Pd9Sc2Te (P4/mmm) by r2SCAN meta-GGA -> states at the Fermi level per eV per atom of its element (Sc 3d) 0.35, states at the Fermi level per eV per atom of its element (Pd 4d) 0.38, states at the Fermi level per eV per atom of its element (Te 5s) 0.041, states at the Fermi level per eV per atom of its element (Te 5p) 1.01
ZnCuSr2O2Se2 (P3m1) by r2SCAN meta-GGA -> states at the Fermi level per eV per atom of its element (Sr 4d) 0.042, states at the Fermi level per eV per atom of its element (Cu 3d) 0.96, states at the Fermi level per eV per atom of its element (Zn 3d) 0.002, states at the Fermi level per eV per atom of its element (O 2p) 0.24, states at the Fermi level per eV per atom of its element (Se 4p) 0.48
VIr6Al5 (Immm) by r2SCAN meta-GGA -> states at the Fermi level per eV per atom of its element (V 3d) 0.33, states at the Fermi level per eV per atom of its element (Ir 5d) 0.22, states at the Fermi level per eV per atom of its element (Al 3p) 0.032
ScPt4 (Imma) by r2SCAN meta-GGA -> states at the Fermi level per eV per atom of its element (Sc 3d) 0.21, states at the Fermi level per eV per atom of its element (Pt 5d) 0.61
WTe3 (P2_1/c) by r²SCAN+rVV10 -> states at the Fermi level per eV per atom of its element (W 5d) 0.50, states at the Fermi level per eV per atom of its element (Te 5s) 0.008, states at the Fermi level per eV per atom of its element (Te 5p) 0.17
Au2IrSc4 (R-3m) by r2SCAN meta-GGA -> states at the Fermi level per eV per atom of its element (Sc 3d) 0.88, states at the Fermi level per eV per atom of its element (Ir 5d) 0.37, states at the Fermi level per eV per atom of its element (Au 5d) 0.15
La4SiSb2 (I-42d) by r²SCAN+rVV10 -> states at the Fermi level per eV per atom of its element (La 5d) 1.31, states at the Fermi level per eV per atom of its element (La 4f) 0.11, states at the Fermi level per eV per atom of its element (Si 3p) 0.19, states at the Fermi level per eV per atom of its element (Sb 5s) 0.009, states at the Fermi level per eV per atom of its element (Sb 5p) 0.13
Pt5Mo (Cmmm) by r2SCAN meta-GGA -> states at the Fermi level per eV per atom of its element (Mo 4d) 1.49, states at the Fermi level per eV per atom of its element (Pt 5d) 0.77
Sc5Ga2As2 (Cmce) by r2SCAN meta-GGA -> states at the Fermi level per eV per atom of its element (Sc 3d) 0.86, states at the Fermi level per eV per atom of its element (Ga 4s) 0.007, states at the Fermi level per eV per atom of its element (Ga 4p) 0.11, states at the Fermi level per eV per atom of its element (As 4s) 0.004, states at the Fermi level per eV per atom of its element (As 4p) 0.028
Rh2NiY3 (P4/mmm) by r2SCAN meta-GGA -> states at the Fermi level per eV per atom of its element (Y 4d) 0.40, states at the Fermi level per eV per atom of its element (Ni 3d) 0.45, states at the Fermi level per eV per atom of its element (Rh 4d) 0.42
Zr2NiSn (P21/m) by r2SCAN meta-GGA -> states at the Fermi level per eV per atom of its element (Zr 4d) 0.93, states at the Fermi level per eV per atom of its element (Ni 3d) 0.50, states at the Fermi level per eV per atom of its element (Sn 5s) 0.015, states at the Fermi level per eV per atom of its element (Sn 5p) 0.24
Pd2CaSrP2 (P-3m1) by r2SCAN meta-GGA -> states at the Fermi level per eV per atom of its element (Sr 4d) 0.25, states at the Fermi level per eV per atom of its element (Ca 3d) 0.23, states at the Fermi level per eV per atom of its element (Pd 4d) 0.49, states at the Fermi level per eV per atom of its element (P 3p) 0.72
In2Rh2Mg7 (Immm) by r2SCAN meta-GGA -> states at the Fermi level per eV per atom of its element (Rh 4d) 0.43, states at the Fermi level per eV per atom of its element (In 5s) 0.062, states at the Fermi level per eV per atom of its element (In 5p) 0.48
Ta2CSb2 (R-3m) by r²SCAN+rVV10 -> states at the Fermi level per eV per atom of its element (Ta 5d) 0.63, states at the Fermi level per eV per atom of its element (C 2p) 0.070, states at the Fermi level per eV per atom of its element (Sb 5s) 0.018, states at the Fermi level per eV per atom of its element (Sb 5p) 0.34
SnAu2Ca (P6_3/mmc) by r2SCAN meta-GGA -> states at the Fermi level per eV per atom of its element (Ca 3d) 0.40, states at the Fermi level per eV per atom of its element (Au 5d) 0.11, states at the Fermi level per eV per atom of its element (Sn 5s) 0.058, states at the Fermi level per eV per atom of its element (Sn 5p) 0.79
Co4Sr3Ge4 (I-43m) by r2SCAN meta-GGA -> states at the Fermi level per eV per atom of its element (Sr 4d) 0.16, states at the Fermi level per eV per atom of its element (Co 3d) 0.41, states at the Fermi level per eV per atom of its element (Ge 4s) 0.008, states at the Fermi level per eV per atom of its element (Ge 4p) 0.15
Cs3PtP2 (C2/c) by r²SCAN+rVV10 -> states at the Fermi level per eV per atom of its element (Pt 5d) 0.14, states at the Fermi level per eV per atom of its element (P 3p) 0.23
HfNiIr2 (P4/mmm) by r2SCAN meta-GGA -> states at the Fermi level per eV per atom of its element (Hf 5d) 0.16, states at the Fermi level per eV per atom of its element (Ni 3d) 0.67, states at the Fermi level per eV per atom of its element (Ir 5d) 0.75
Ga6Y2La (P6/mmm) by r2SCAN meta-GGA -> states at the Fermi level per eV per atom of its element (La 5d) 0.75, states at the Fermi level per eV per atom of its element (La 4f) 0.058, states at the Fermi level per eV per atom of its element (Y 4d) 0.75, states at the Fermi level per eV per atom of its element (Ga 4s) 0.011, states at the Fermi level per eV per atom of its element (Ga 4p) 0.17
Rh4MnY2P3 (P-4m2) by r2SCAN meta-GGA -> states at the Fermi level per eV per atom of its element (Y 4d) 0.63, states at the Fermi level per eV per atom of its element (Mn 3d) 0.48, states at the Fermi level per eV per atom of its element (Rh 4d) 0.41, states at the Fermi level per eV per atom of its element (P 3p) 0.23
Ir4Sn3Si (Pm) by r2SCAN meta-GGA -> states at the Fermi level per eV per atom of its element (Ir 5d) 0.40, states at the Fermi level per eV per atom of its element (Sn 5s) 0.056, states at the Fermi level per eV per atom of its element (Sn 5p) 0.23, states at the Fermi level per eV per atom of its element (Si 3p) 0.22
Sn2Al2Ca3 (Immm) by r2SCAN meta-GGA -> states at the Fermi level per eV per atom of its element (Ca 3d) 0.29, states at the Fermi level per eV per atom of its element (Al 3p) 0.23, states at the Fermi level per eV per atom of its element (Sn 5s) 0.002, states at the Fermi level per eV per atom of its element (Sn 5p) 0.15
Y2TiAu3Al4 (P-4m2) by r2SCAN meta-GGA -> states at the Fermi level per eV per atom of its element (Y 4d) 0.55, states at the Fermi level per eV per atom of its element (Ti 3d) 1.49, states at the Fermi level per eV per atom of its element (Au 5d) 0.091, states at the Fermi level per eV per atom of its element (Al 3p) 0.30
AuCu2Mg3Y3 (P-62m) by r2SCAN meta-GGA -> states at the Fermi level per eV per atom of its element (Y 4d) 1.39, states at the Fermi level per eV per atom of its element (Cu 3d) 0.095, states at the Fermi level per eV per atom of its element (Au 5d) 0.059